Computed values

The (101) surface of Mn2GeSi (P21) was studied in r2SCAN meta-GGA, where its surface energy equals 1.30 J/m^2.
the triclinic Fe4N4Na(001) surface (P1, #1) was studied in r2SCAN meta-GGA (remark: may be polar), where its surface energy equals 0.99 J/m^2.
the orthorhombic HfZr2(112) surface (Cmcm, #63) was studied in r2SCAN meta-GGA, where its surface energy equals 2.01 J/m^2.
the tetragonal Al2AuCuGa2(101) surface (P4mm, #99) was studied in r2SCAN meta-GGA, where its surface energy equals 1.09 J/m^2.
Within r2SCAN+rVV10, the rhombohedral At4Rb3Tl(01-12) surface (R-3m, #166) is found to have a surface energy of 0.23 J/m^2.
the tetragonal AgAsCu2Te4(121) surface (I-4, #82) was studied in r2SCAN+rVV10, where its surface energy equals 0.40 J/m^2.
Within r2SCAN+rVV10, the hexagonal GeI2(11-20) surface (P6_3/m, #176) (remark: perhaps lowered by a distortion) is found to have a surface energy of 0.05 J/m^2.
Within DFT (PBEsol), the cubic CoGeNiZn(110) surface (F-43m, #216) (thickness t = 6.0 Å) is found to have a surface energy of 1.35 J/m^2.
the tetragonal Ag5InMg2Nb2(110) surface (P4mm, #99) was studied in DFT (PBEsol), where its surface energy equals 1.19 J/m^2.
Within r2SCAN meta-GGA, the tetragonal AgCuGeTe4Zn(110) surface (I-4, #82) is found to have a surface energy of 0.44 J/m^2.